Formula & Space group & Theory & Remark & Result & measured \\
\hline
amorphous Ge$_{24}$Sb$_{40}$Se$_{36}$ & - & r2SCAN+rVV10 & a learned potential made the glass & vibrational entropy at 300 K 5.20 k_B per atom; zero-point energy 23.4 meV/atom & - \\
monoclinic Pt$_3$Si & - & r2SCAN & - & energy above hull 46 meV/atom; cohesive energy 5.96 eV/atom; states at Fermi level 0.16 per eV per atom; unenhanced Sommerfeld coefficient 1.52 mJ/(mol K²); density 17.1 g/cm³; formation energy with spin-orbit coupling -0.495 eV/atom & density = 17.56 g/cm³ (α, low-temperature, GePt3 type); Pt3Si (phase not stated): formation enthalpy = -210.9 kJ/mol \\
orthorhombic LaMg$_2$NbN$_4$ & #31 & r2SCAN & - & vibrational entropy (50 K) 11.2 J/(mol K); vibrational entropy (100 K) 36.8 J/(mol K); vibrational entropy (200 K) 97.6 J/(mol K); vibrational entropy (298 K) 151.2 J/(mol K); vibrational entropy (600 K) 270.4 J/(mol K); vibrational entropy (1000 K) 367.2 J/(mol K) & - \\
cubic TiAuGa & #216 & PBEsol & - & lowest optical phonon at the zone centre (negative if imaginary) 182.9 cm⁻¹; mean linear thermal expansion coefficient at 300 K 8.543 10⁻⁶/K; mean Grüneisen parameter at 300 K 1.591; heat capacity at constant pressure at 300 K 71.01 J/(mol K); entropy at 298.15 K 98.64 J/(mol K); birefringence (extraordinary less ordinary index) 0.000 & - \\
YTiO3F & C2/m & r2SCAN & - & isochoric heat capacity (50 K) 15.0 J/(mol K); isochoric heat capacity (100 K) 46.8 J/(mol K); isochoric heat capacity (200 K) 93.0 J/(mol K); isochoric heat capacity (298 K) 115.8 J/(mol K); isochoric heat capacity (600 K) 139.2 J/(mol K); isochoric heat capacity (1000 K) 145.8 J/(mol K) & - \\
trigonal PdCuSb$_2$ & #164 & PET-OMAD-S (machine-learned potential) & - & lowest optical phonon at the zone centre (negative if imaginary) 95.82 cm⁻¹; mean linear thermal expansion coefficient at 300 K 14.18 10⁻⁶/K; thermal expansion coefficient across the c axis at 300 K 17.76 10⁻⁶/K; thermal expansion coefficient along the c axis at 300 K 7.013 10⁻⁶/K; mean Grüneisen parameter at 300 K 1.991; heat capacity at constant pressure at 300 K 99.28 J/(mol K) & - \\
cubic La$_4$Si$_3$ & #220 & r2SCAN & - & energy above hull 0.0 meV/atom; cohesive energy 5.01 eV/atom; states at Fermi level 0.03 per eV per atom; unenhanced Sommerfeld coefficient 0.49 mJ/(mol K²); density 5.21 g/cm³ & - \\
tetragonal Y$_2$RhSi$_2$ & #127 & r2SCAN & - & energy above hull 62 meV/atom; cohesive energy 5.58 eV/atom; states at Fermi level 0.47 per eV per atom; unenhanced Sommerfeld coefficient 5.55 mJ/(mol K²); density 5.85 g/cm³ & - \\
Pt2In3 & - & r2SCAN & - & volume change on forming from the elements -8.05 %; heat of formation -289.5 kJ/mol; energy above competing phases 0.70 kJ/mol & - \\
BaAuSn2 & Cmcm & r2SCAN & - & energy above hull 0.0 meV/atom; cohesive energy 3.67 eV/atom; states at Fermi level 0.35 per eV per atom; unenhanced Sommerfeld coefficient 3.24 mJ/(mol K²); density 8.07 g/cm³; formation energy with spin-orbit coupling -0.686 eV/atom & - \\
WFe3Si2 & P4/mmm & PBEsol+DMFT & - & electronic heat capacity coefficient γ 8.490 mJ/(mol K²) & - \\
Y4RhSnGe4 & C2/m & r2SCAN & - & energy above hull 0.0 meV/atom; cohesive energy 4.99 eV/atom; states at Fermi level 0.38 per eV per atom; unenhanced Sommerfeld coefficient 9.0 mJ/(mol K²); density 6.65 g/cm³; formation energy with spin-orbit coupling -0.923 eV/atom & - \\